Computed values

Calculations on antisite Mg on the Ga sublattice (MgGa) in Ga2Mg2SeS4 (space group P-3m1) (in the growth environment that most promotes this defect) with r²SCAN+rVV10 with HSE06 band edges yield a formation energy at the VBM for charge state 0 of 0.36 eV and a formation energy at the VBM for charge state -1 of 0.52 eV.

Calculations on Li in an interstitial position (Li_{i}) in α-P3N5 (space group C2/c) (at the chemical potentials of the host's decomposition phases) with r²SCAN with HSE06 band edges (remark: further charges may be stable) yield a formation energy at the VBM for charge state +1 of -0.95 eV.

Calculations on H in an interstitial position (H_{i}) in vanadium oxide V2O5 (space group C2/m) (at the chemical potentials of the host's decomposition phases) with r²SCAN+rVV10 with HSE06 band edges yield a formation energy at the VBM for charge state 0 of 0.42 eV.

With r²SCAN+rVV10 with HSE06 band edges, we obtain for Br on Se's site in rock-salt PbSe (space group Fm-3m) (in the growth that favours it most) (remark: further charges may be stable) a formation energy at the VBM for charge state +1 of -0.44 eV and a formation energy at the VBM for charge state 0 of 0.28 eV.

Calculations on Zn on Zr's site in ZrO2 (space group Pca21) (in the growth that favours it most) with r²SCAN with HSE06 band edges (remark: further charges may be stable) yield a formation energy at the VBM for charge state 0 of 3.48 eV and a formation energy at the VBM for charge state -2 of 6.07 eV.

Calculations on Ni on Al's site in PKU-5 (Al4B6O15) (site 3a at 0 0 0, in the growth that favours it most) with r²SCAN with HSE06 band edges yield a formation energy at the VBM for charge state -1 of 3.51 eV, a formation energy at the VBM for charge state -2 of 10.78 eV and a formation energy at the VBM for charge state -3 of 18.75 eV.

With r²SCAN with HSE06 band edges, we obtain for the C vacancy (VC) in 6H-SiC (space group P63mc) (2b site at fractional coordinates 1/3, 2/3, 0.04, optimal growth conditions for forming this defect) a formation energy at the VBM for charge state +2 of 0.73 eV, a formation energy at the VBM for charge state +1 of 2.42 eV, a formation energy at the VBM for charge state 0 of 4.35 eV, a formation energy at the VBM for charge state -1 of 7.16 eV and a formation energy at the VBM for charge state -2 of 10.01 eV.

With r²SCAN with HSE06 band edges, we obtain for interstitial Na in ceria (CeO2) (space group Fm-3m) (in the growth that favours it most) (remark: further charges may be stable) a formation energy at the VBM for charge state +1 of -1.46 eV.

Calculations on Tl on Pb's site in Pb4Zr3TiO12 (space group P1) (site 1a at 0.24 0.5 0.74, in the growth that favours it most) with r²SCAN with HSE06 band edges yield a formation energy at the VBM for charge state +1 of 0.04 eV and a formation energy at the VBM for charge state -1 of 1.82 eV.

With r²SCAN with HSE06 band edges, we obtain for an Al substitutional on Ti (AlTi) in ordered Hf0.875Ti0.125O2 (space group P1) (in the growth environment that most promotes this defect) a formation energy at the VBM for charge state +2 of 0.99 eV, a formation energy at the VBM for charge state 0 of 1.99 eV and a formation energy at the VBM for charge state -1 of 3.02 eV.

Calculations on an As substitutional on S (AsS) in tetragonal chalcocite (Cu2S) (in the growth environment that most promotes this defect) with r²SCAN with HSE06 band edges (remark: further charges may be stable) yield a formation energy at the VBM for charge state -1 of 1.67 eV.

Calculations on a Ga substitutional on Ge (GaGe) in KGeH3 (space group P21/m) (at the chemical potentials of the host's decomposition phases) with r²SCAN with HSE06 band edges (remark: further charges may be stable) yield a formation energy at the VBM for charge state +1 of -0.86 eV, a formation energy at the VBM for charge state 0 of 1.15 eV and a formation energy at the VBM for charge state -1 of 3.00 eV.

Calculations on an O self-interstitial (O_{i}) in CaFe2O4-type La2BaO4 (in the growth environment that most promotes this defect) with r²SCAN with HSE06 band edges (remark: further charges may be stable) yield a formation energy at the VBM for charge state 0 of 1.14 eV, a formation energy at the VBM for charge state -1 of 3.22 eV and a formation energy at the VBM for charge state -2 of 5.25 eV.

With r²SCAN with HSE06 band edges, we obtain for a Ru substitutional on Sn (RuSn) in rutile SnO2 (in the growth environment that most promotes this defect) a formation energy at the VBM for charge state +2 of -1.67 eV, a formation energy at the VBM for charge state +1 of -1.27 eV, a formation energy at the VBM for charge state 0 of 0.42 eV and a formation energy at the VBM for charge state -1 of 3.82 eV.

With r²SCAN with HSE06 band edges, we obtain for the O vacancy (VO) in cadmium beryllium oxide Cd2BeO3 (space group Cmc21) (under growth conditions most conducive to the defect, on the 4a site at (0, 0.41, 0.16)) (remark: further charges may be stable) a formation energy at the VBM for charge state +2 of -2.68 eV, a formation energy at the VBM for charge state +1 of -0.89 eV and a formation energy at the VBM for charge state 0 of 1.04 eV.

Calculations on a Cr substitutional on Li (CrLi) in lithium aluminum germanide LiAlGe (space group F-43m) (in the growth environment that most promotes this defect) with r²SCAN with HSE06 band edges (remark: further charges may be stable) yield a formation energy at the VBM for charge state +1 of 1.47 eV and a formation energy at the VBM for charge state 0 of 0.94 eV.

With r²SCAN with HSE06 band edges, we obtain for Li in an interstitial position (Li_{i}) in theta-Al2O3 (in the growth environment that most promotes this defect) (remark: further charges may be stable) a formation energy at the VBM for charge state +1 of -1.71 eV.

With r²SCAN with HSE06 band edges, we obtain for a Be substitutional on Ga (BeGa) in gallium nitride GaN (in the growth environment that most promotes this defect) a formation energy at the VBM for charge state +1 of 3.53 eV, a formation energy at the VBM for charge state 0 of 2.78 eV and a formation energy at the VBM for charge state -1 of 2.92 eV.

Calculations on an Al substitutional on Zn (AlZn) in ZnBeGe2As4 (space group I-4) (in the growth environment that most promotes this defect) with r²SCAN with HSE06 band edges yield a formation energy at the VBM for charge state +1 of -0.20 eV and a formation energy at the VBM for charge state 0 of 1.08 eV.

Calculations on a Nd atom occupying an Al lattice site in Al2Si2O7 (space group C2/c, monoclinic) (defect formation energy minimized over growth conditions) with r²SCAN with HSE06 band edges (remark: further charges may be stable) yield a formation energy at the VBM for charge state +1 of 0.80 eV, a formation energy at the VBM for charge state 0 of 2.55 eV, a formation energy at the VBM for charge state -1 of 8.96 eV and a formation energy at the VBM for charge state -2 of 15.16 eV.

Calculations on the Tl vacancy (VTl) in rubidium thallium iodide Rb3Tl2I5 (space group C2/m) (in the growth environment that most promotes this defect) with r²SCAN+rVV10 with HSE06 band edges (remark: further charges may be stable) yield a formation energy at the VBM for charge state 0 of 1.52 eV and a formation energy at the VBM for charge state -1 of 2.37 eV.

Calculations on an In substitutional on Cd (InCd) in cadmium beryllium telluride CdBeTe2 (space group I-42d) (in the growth environment that most promotes this defect) with r²SCAN+rVV10 with HSE06 band edges yield a formation energy at the VBM for charge state +1 of -0.70 eV, a formation energy at the VBM for charge state 0 of 1.08 eV, a formation energy at the VBM for charge state -1 of 3.05 eV, a formation energy at the VBM for charge state -2 of 6.03 eV and a formation energy at the VBM for charge state -3 of 8.83 eV.

Calculations on a Sb substitutional on Te (SbTe) in PdBaTeO6 (space group P312) (at the chemical potentials of the host's decomposition phases) with r²SCAN with HSE06 band edges yield a formation energy at the VBM for charge state 0 of 1.80 eV and a formation energy at the VBM for charge state -1 of 3.08 eV.

With r²SCAN with HSE06 band edges, we obtain for C on O's site in AgTaO3 (space group R-3c) (in equilibrium with the phases into which the crystal would decompose) (remark: further charges may be stable) a formation energy at the VBM for charge state +2 of 6.63 eV, a formation energy at the VBM for charge state 0 of 11.12 eV, a formation energy at the VBM for charge state -1 of 13.29 eV and a formation energy at the VBM for charge state -2 of 15.52 eV.

With r²SCAN with HSE06 band edges, we obtain for the N vacancy (VN) in ordered In0.25Ga0.75N (space group P-43m) (at the chemical potentials of the host's decomposition phases) a formation energy at the VBM for charge state +3 of -0.15 eV, a formation energy at the VBM for charge state +2 of 0.00 eV, a formation energy at the VBM for charge state +1 of 0.29 eV and a formation energy at the VBM for charge state 0 of 2.42 eV.

With r²SCAN with HSE06 band edges, we obtain for the O vacancy (VO) in tetrabasic lead sulfate (Pb5O8S) (4e site at (0.14, 0.67, 0.21), most favorable growth conditions for the defect) (remark: further charges may be stable) a formation energy at the VBM for charge state +2 of -2.70 eV, a formation energy at the VBM for charge state +1 of -0.51 eV and a formation energy at the VBM for charge state 0 of 1.59 eV.

Calculations on a Co substitutional on Mg (CoMg) in lanthanum magnesium niobium nitride LaMg2NbN4 (space group Pmn21) (in the growth environment that most promotes this defect) with r²SCAN with HSE06 band edges yield a formation energy at the VBM for charge state -3 of 11.63 eV.

Calculations on a F substitutional on O (FO) in C8H6Cl2O4 (space group Pnma) (4c site (0.36, 0.25, 0.57), in equilibrium with the host's decomposition products) with r²SCAN+rVV10 with HSE06 band edges (remark: further charges may be stable) yield a formation energy at the VBM for charge state +1 of 1.23 eV, a formation energy at the VBM for charge state 0 of 0.58 eV and a formation energy at the VBM for charge state -1 of 3.20 eV.

With r²SCAN with HSE06 band edges, we obtain for F on O's site in high-pressure clinoenstatite (MgSiO3) (space group C2/c) (site 8f at 0.12 0.27 0.13, in the growth that favours it most) a formation energy at the VBM for charge state +1 of -2.68 eV and a formation energy at the VBM for charge state -1 of 7.98 eV.

With r²SCAN with HSE06 band edges, we obtain for a Ca substitutional on K (CaK) in KBH4 (space group P42/nmc) (at the chemical potentials of the host's decomposition phases) (remark: further charges may be stable) a formation energy at the VBM for charge state +1 of -3.41 eV and a formation energy at the VBM for charge state 0 of 2.43 eV.

With r²SCAN with HSE06 band edges, we obtain for a N substitutional on O (NO) in Aurivillius-phase W2Bi2O9 (space group Pbcn) (Wyckoff 8d, x = 0.09, y = 0.47, z = 0.99, optimal growth conditions for forming this defect) a formation energy at the VBM for charge state +3 of -0.29 eV, a formation energy at the VBM for charge state +2 of 0.56 eV, a formation energy at the VBM for charge state 0 of 3.31 eV and a formation energy at the VBM for charge state -1 of 4.50 eV.

With r²SCAN with HSE06 band edges, we obtain for H in an interstitial position (H_{i}) in AgGeSbO5 (space group C2/c) (in the growth environment that most promotes this defect) (remark: further charges may be stable) a formation energy at the VBM for charge state +1 of -0.61 eV.